Calculated properties

When hexagonal zirconium tantalum nitride (Zr7TaN8) (space group #194) is calculated with r2SCAN meta-GGA, the spread of the superconducting gap over the Fermi surface in r2SCAN is 47 %, the coherence length without defects in r2SCAN is 84 nm, the London penetration depth without defects in r2SCAN is 71 nm, the product of λ and the phonons' mean square energy in r2SCAN is 1079 meV² and the logarithmic mean energy of the phonons that couple in r2SCAN is 33.5 meV.